With r2SCAN, we obtain for LuZnSn₂ in #129 an imaginary dielectric function ε_2 (interband only) at 3 eV of 22 and an imaginary dielectric function ε_2 (interband only) at 5 eV of 7.2.